DFT results

- α-ZrNCl (No. 59): DD-r2SCANH with spin-orbit coupling bandgap difference (lowest direct − fundamental, DD-r2SCANH) 0.00 eV
- NpOsPt (No. 8): DFT-PBE magnetization 0.75 T, abs((N_↑ − N_↓)/(N_↑ + N_↓)) at E<sub>F</sub> 69 %, energy advantage of parallel spin alignment over the best alternative arrangement 23 meV per magnetic atom
- Hf<sub>2</sub>In<sub>5</sub>C (No. 166): r2SCAN+rVV10 formation energy from the elements -0.38 eV atom⁻¹
- TiMoSiC (No. 186), fixed TiMoAlC cell: DFT (LDA) DOS within ~0.2 eV of E<sub>F</sub> 0.571 states/eV per atom